{"compound": "Ba4Mo3Se7", "space_group": "Fm-3m", "method": "r²SCAN", "net moment [μB per atom]": 0.00}
{"compound": "Ag2AlFeCl6I2", "space_group": "P1", "system": "spins alternating (010) planes", "method": "GGA-PBEsol", "net moment [μB per atom]": 0.00}
{"compound": "BaRuFeO6", "space_group": "P312", "method": "LDA", "remark": "doubtful", "net moment [μB per atom]": 0.03}
{"compound": "U₃N₅", "space_group": "Cmcm", "method": "r²SCAN", "net moment [μB per atom]": 0.00}
{"compound": "BaYSi₂", "space_group": "Cmcm", "method": "r²SCAN", "net moment [μB per atom]": 0.00}
{"compound": "C₂₈H₄₆Ni", "space_group": "P-1", "method": "r2SCAN+rVV10", "net moment [μB per atom]": 0.03}
{"compound": "PbPd2TiO5", "space_group": "Cmmm", "method": "r²SCAN", "net moment [μB per atom]": 0.00}
{"compound": "Ti2CrGe2", "space_group": "P4/mbm", "method": "r²SCAN", "net moment [μB per atom]": 0.23}
{"compound": "Rb₄InNp₃S₈", "space_group": "R-3m", "method": "r2SCAN+rVV10", "net moment [μB per atom]": 0.75}
{"compound": "Ni2SiO4", "space_group": "Fd-3m", "method": "LDA", "remark": "in its own antiferromagnetic order", "net moment [μB per atom]": 0.00}
{"compound": "Mn₄Al₁₁", "space_group": "P-1", "method": "r²SCAN", "net moment [μB per atom]": 0.14}
{"compound": "lithium chromium titanium oxide", "space_group": "P4₃22", "method": "r²SCAN", "net moment [μB per atom]": 0.00}
{"compound": "NbVF6", "space_group": "I4/mmm", "system": "+1.5% biaxial strain in the (001) plane", "method": "r²SCAN", "net moment [μB per atom]": 0.00}
{"compound": "Ni₂Co₃Pd", "space_group": "P-6m2", "method": "LDA (VWN)", "net moment [μB per atom]": 1.13}
{"compound": "Na₃CeAc₂Se₆", "space_group": "C2/m", "method": "r2SCAN+rVV10", "net moment [μB per atom]": 0.00}
{"compound": "FeRhAl2", "space_group": "P4/mmm", "method": "HSE06", "net moment [μB per atom]": 0.09}
{"compound": "LuScCr₄Si₄", "space_group": "P2₁/m", "method": "r²SCAN", "net moment [μB per atom]": 0.00}
{"compound": "IrAsS₃", "space_group": "Pnma", "method": "HSE06+D3", "net moment [μB per atom]": 0.00}
{"compound": "Ba₁₆GdSc₁₅O₄₀", "space_group": "Pm", "method": "r²SCAN", "remark": "the magnetic order is undecided", "net moment [μB per atom]": 0.10}
{"compound": "Ti₄NbFe", "space_group": "C2/m", "method": "r²SCAN", "net moment [μB per atom]": 0.12}
{"compound": "Tl₂Ce₂PaS₆", "space_group": "C2/m", "method": "r2SCAN+rVV10", "net moment [μB per atom]": 0.27}
{"compound": "VNi₂Ir", "space_group": "I4/mmm", "method": "r²SCAN", "net moment [μB per atom]": 0.32}
{"compound": "MnAl2O4 spinel", "space_group": "Fd-3m", "method": "r2SCAN+U", "net moment [μB per atom]": 0.00}
{"compound": "Li₂FeRh₃O₈", "space_group": "R-3m", "method": "r2SCAN+U", "net moment [μB per atom]": 0.50}
{"compound": "HfTi3Ir4GeSb3", "space_group": "P-42m", "method": "r²SCAN", "net moment [μB per atom]": 0.00}
{"compound": "CoPt₄Ge₃", "space_group": "I4/mmm", "method": "PBEsol+SOC", "net moment [μB per atom]": 0.00}
{"compound": "LaCoNi", "space_group": "Imma", "method": "GGA-PBEsol", "net moment [μB per atom]": 0.08}
{"compound": "BaLaTaVO₆", "space_group": "Pc", "method": "r2SCAN+U", "net moment [μB per atom]": 0.00}
{"compound": "NiPd₂Au₂", "space_group": "C2/m", "method": "r²SCAN", "net moment [μB per atom]": 0.23}
{"compound": "Cu₂CrTi₃(PO₄)₆", "space_group": "P1", "method": "r2SCAN+U", "net moment [μB per atom]": 0.06}
{"compound": "MgCrNi₆", "space_group": "P4/mmm", "method": "r²SCAN", "net moment [μB per atom]": 0.06}
{"compound": "Tl3BiNp2O9", "space_group": "P-3m1", "method": "r²SCAN", "net moment [μB per atom]": 0.00}